Computed values

r2SCAN meta-GGA gives rhombohedral cesium chlorate (01-15) in R3m a specific surface energy of 0.2 J m⁻².
r2SCAN + SOC gives orthorhombic Ni2MgH3 in Cmce (remark: The undoped crystal's own electrons and holes change the coefficient by 10 μV/K or more up to 10²⁰ per cm³ at 300 K, up to 10²¹ at 600 K and up to 10²¹ at 900 K, and the second set's often at heavier doping and lower temperature too. Those values hang on the overlap, and on giving electrons and holes the same relaxation time. r2SCAN can close a real gap) an undoped Seebeck coefficient α at 300 K (scattering rate ∝ DOS) of -16 μV/K, an undoped Seebeck coefficient α at 600 K (scattering rate ∝ DOS) of -32 μV/K and an undoped Seebeck coefficient α at 900 K (scattering rate ∝ DOS) of -46 μV/K.
r2SCAN meta-GGA gives orthorhombic AgLa3 in Imm2 a shear modulus μ of 13.3 GPa, a Young modulus of 35.3 GPa, a Poisson coefficient of 0.33, a ρ of 6.79 g/cm³, a bulk modulus −V(∂P/∂V) of 34.2 GPa and a universal elastic anisotropy index of 0.51.
r2SCAN+U predicts that monoclinic NbCoLaCaO6 in Pc (for T = 600 K) has a third- to second-order force ratio F_3/F_2 in percent at classical thermal displacements of 21, a percent 4-phonon contribution to τ⁻¹ of heat-carrying phonons of 12 and a percentage of lattice thermal conductivity from wave-like tunnelling of 41.